Q: What does SCAN give for PbGe4SiN8 (space group I-4) (remark: doubtful)?
A: The direction-averaged hole mass mh (harmonic mean) is 1.435 m_0.